Calculated properties

| Compound | Space group | System | Theory | Result | observed |
|---|---|---|---|---|---|
| MgIr2B2 | I4/mmm, #139 | - | r²SCAN | CIE 1976 lightness 77; a* -2; b* value -3; C* (CIELAB color) 3 | - |
| In2ZrF6 | P-3m1, #164 | thallium dopant on an indium site, 16.7% Tl | HSE | theoretical widest DOS gap near the Fermi level EF 4.113 eV; theoretical energy gap between occupied and unoccupied states 4.113 eV | - |
| Ba2MoO5 | I4mm | - | r²SCAN | density-of-states mass of conduction electrons 3.1 mₑ; effective conduction band density of states (300 K) 1.4e+20 cm⁻³; energy separation to the next conduction band 0.84 eV; valence-band hole effective mass 12 mₑ; effective hole mass for density of states calculations 18 mₑ; hole effective density of states (Nv) at room temperature 1.9e+21 cm⁻³ | - |
| P-3m1 SrMg2As2(0001) on R-3m Ba3V2O8(0001) | - | - | r2SCAN+rVV10 with HSE06 band edges | valence-band offset (film minus the substrate) 3.96 eV; conduction-band offset (film minus the substrate) 0.47 eV | - |
| DyAl2Si | Cmcm, #63 | - | r²SCAN | bulk modulus 89 GPa | - |
| Cs2NaVF6 | C2/m, #12 | - | r2SCAN+U and HSE06 | highest infrared-active longitudinal optical mode frequency 562 cm⁻¹ | - |
| Fe2PtCu | Cmmm, #65 | - | r²SCAN | theoretical energy band gap 0.00 eV | - |
| Pd7Se4 | P21212, #18 | - | r²SCAN | density 9.12 g/cm³; E_hull (compound itself excluded from the hull) -6 meV/atom; cohesion energy 3.83 eV per atom; total DOS at the Fermi energy 0.44 per eV per atom | density = 9.39 g/cm³ (annealed at 405 C) |